Simulation summary

## CaCuIn₅ (space group P4/mmm)
GGA-PBEsol results
ΔH_f: -0.21 eV/atom

## PbSe₂ (space group I4/mcm)
r2SCAN+rVV10 results
ΔH_f: -0.42 eV/atom